DFT results

- AgCu2GaTe4 (I-42m): r²SCAN+rVV10 Fermi-level DOS including spin-orbit effects 0.53 per eV per atom
- LuAl3C3 (P63/mmc): r²SCAN mean Bader basin volume V_Bader of Lu 12.3 Å³, mean Bader basin volume V_Bader of Al 4.4 Å³, mean Bader basin volume V_Bader of C 19.7 Å³
- Mg2CdZn3O6 (No. 156), -0.8% biaxial strain in the (10-10) plane: PBEsol lowest zone-centre optic mode frequency (negative when imaginary) 63.16 1/cm, ⟨ε∞⟩ 4.797, long-wavelength refractive index n∞ averaged over polarisation directions 2.190
- Na2PtH4 (No. 139), at 300 K: r²SCAN median phonon mean free path for heat conduction 17 nm, median group velocity of heat-carrying phonons 1.7 km s⁻¹, median τ of heat-carrying phonons 10 ps
- InNbO3 (R-3), holes: HSE06+SOC thermoelectric power at 900 K and a carrier density of 1e+18 cm⁻³ 558 μV K⁻¹, thermoelectric power at 900 K and a carrier density of 1e+19 cm⁻³ 362 μV K⁻¹, thermoelectric power at 900 K and a carrier density of 1e+20 cm⁻³ 177 μV K⁻¹
- hexagonal trilithium phosphide: r²SCAN+SOC (remark: The undoped crystal's own electrons and holes change the coefficient by 10 μV/K or more up to 10¹⁸ per cm³ at 900 K, and the second set's often at heavier doping and lower temperature too. Those values hang on the gap, and on giving electrons and holes the same relaxation time. r2SCAN usually makes a gap too narrow. HSE06 gives these bands a gap of 1.28 eV) undoped Seebeck coefficient at 600 K -508 μV K⁻¹, undoped Seebeck coefficient at 900 K -330 μV K⁻¹
- Pd4Au2Ga (No. 1): r²SCAN calculated electronic band gap Eg with SOC included 0.00 eV
- BaAg7Zn5 (Imm2): r²SCAN V/N 18.2 Å³/atom
- MgV2Rh3 (P4/mmm): PBEsol V/N 13.8 Å³/atom
- tellurium(IV) oxide (TeO2) (No. 15), missing oxygen atom (v_O): DD-RSH-CAM (remark: further charges may be stable) trap level Et − Ev (0/2+) 2.19 eV, trap depth Ec − Et (0/2+) 2.49 eV, trap level Et − Ev (2-/0) 3.84 eV, trap depth Ec − Et (2-/0) 0.84 eV
- Zr0.58La0.25Hf0.17O1.875 glass: r²SCAN+rVV10 (remark: a learned potential made the glass) electronic dielectric constant εel 4.50, total static dielectric constant 25.1
- SrZrTeO6 (No. 149), at 6 GPa: PBEsol V/N 13.9 Å³/atom
- C16H12Cl2O2 (No. 2): r²SCAN+rVV10 electron effective mass in a direction tilted 16 degrees from the c axis 9.5 m_e, electron effective mass at 16° from [11−1] 14 m_e, electron effective mass at 22° from [1−10] 27 m_e
- Ba9SrTi10O30 (No. 75): r²SCAN+D3 a-axis length 8.852 Å, lattice constant c 8.105 Å
- C13H8Cl4N2 (P-1): r²SCAN+rVV10 per-atom electron population of the occupied C(2p) states 2.6, occupied C 2p band center relative to the valence band maximum -5.32 eV, per-atom electron population of the occupied H(1s) states 0.7, occupied H 1s band center relative to the valence band maximum -6.46 eV, per-atom electron population of the occupied N(2p) states 3.5, occupied N 2p band center relative to the valence band maximum -4.88 eV
- V2WO8 (No. 8), missing oxygen atom (Va_O), site 2a at 0.0 0 0.62: DD-RSH-CAM (remark: further charges may be stable) trap level Et − Ev (+/2+) 1.82 eV, trap depth Ec − Et (+/2+) 1.92 eV